DFT results

ZnInPS [No. 160]; AMSET without the carriers' screening of phonons (r²SCAN's bands fitted to HSE06's, with spin-orbit coupling); mobility of holes at 600 K by AMSET: 26 cm²/(V s); peak power factor with holes at 600 K by AMSET: 14.6 μW/(cm K²); Seebeck coefficient with 10¹⁹ holes per cm³ at 600 K by AMSET: 380 μV/K; peak figure of merit with holes at 600 K for an assumed lattice: 0.52; mobility of holes at 600 K by AMSET along the second-best axis: 37 cm²/(V s); rate at which polar phonons scatter holes in the pure crystal at 600 K: 111.8 per ps
AgCuZn2Au2Si2Te8 [No. 1]; AMSET without the carriers' screening of phonons (r²SCAN's bands fitted to HSE06's, with spin-orbit coupling); mobility of holes at 600 K by AMSET: 42 cm²/(V s); peak power factor with holes at 600 K by AMSET: 14.3 μW/(cm K²); Seebeck coefficient with 10¹⁹ holes per cm³ at 600 K by AMSET: 338 μV/K; peak figure of merit with holes at 600 K for an assumed lattice: 0.55; mobility of holes at 600 K by AMSET along the second-best axis: 36 cm²/(V s); rate at which polar phonons scatter holes in the pure crystal at 600 K: 73.5 per ps